Simulation summary

r²SCAN+rVV10 with HSE06 band edges predicts that a BaTiO₃ (112̄0) [R3m]/Si₃N₄ (101̄0) [P31c] stack has a valence band discontinuity ΔEv (positive if higher in BaTiO₃) of -2.00 eV and a conduction band discontinuity ΔEc (positive if higher in BaTiO₃) of -4.48 eV.

r²SCAN+rVV10 predicts that Ra2OI2 (space group Ibam) has a mean atomic volume of 38 Å^3/atom.

r²SCAN+rVV10 and r²SCAN predicts that BiAsTeSe₂ (space group R3m) (remark: signs depend on the cell's orientation) has a piezoelectric constant e15 of 0.55 C/m², a piezoelectric constant e22 of -0.07 C/m², a piezoelectric constant e31 of 0.15 C/m² and a piezoelectric constant e33 of 0.93 C/m².

MS-B86bl predicts that Cs₂HgF₆ (space group Fm3̄m) has a density of electronic states g(E) within roughly 0.4 eV on either side of the Fermi level of 0.609 states/eV per atom.

r2SCAN predicts that MgWO4 (space group C2/c) has a cohesive energy Ec including the spin-orbit interaction of 6.00 eV atom⁻¹.

r²SCAN+D4 predicts that Cd2InPN4 (space group Pmn21) (remark: doubtful) has an average high-frequency dielectric constant of 6.031 and a directionally averaged long-wavelength refractive index of 2.456.

GFN1-xTB (tight binding) gives In5Ga2N7 (space group I-4m2) a GH of 34.52 GPa, a Young's modulus (Voigt–Reuss–Hill average) of 90.93 GPa, an elastic tensor component C11 of 132.5 GPa, an elastic tensor component C12 of 50.03 GPa, an elastic tensor component C13 of 66.29 GPa and an elastic tensor component C33 of 115.8 GPa.

r²SCAN+U shifted to the HSE06 gap gives LiNi(CO₃)(SO₄) (space group P2₁) a calculated absorption onset energy minus bandgap of 0.07 eV, a direct absorption onset at α = 10 μm⁻¹ of 2.22 eV, an α at 589 nm (direct transitions only) of 0.00 per μm and an ideal PCE at 0.5 μm absorber thickness (direct transitions only) of 18.8 %.

r2SCAN gives CaPd₃B (space group P2₁/m) a L* (CIELAB colour) of 76, a redness (a*) of 0.00, a CIELAB yellow-blue coordinate b* of 0.00 and a chroma C* of 0.00.

r2SCAN gives SrZnCr₂O₈ (space group R3̄) (for T = 300 K) a median MFP of heat-carrying phonons of 5.9 nm, a median phonon group velocity (heat-carrying modes) of 2.3 km s⁻¹ and a median lifetime of the phonons responsible for heat conduction of 2.1 ps.

r²SCAN+rVV10 predicts that a film of TbHg (100) [Pm3̄m] on ZnSe (100) [F4̄3m] (remark: this method failed a lab check: work of separation) has a work of interfacial separation of 2.64 J m⁻².

HSE06 predicts that Co interstitial migration in SiC (3C, neutral, unpaired electrons: 1) (remark: this method missed its lab check) has an Em (3D) of 2.39 eV.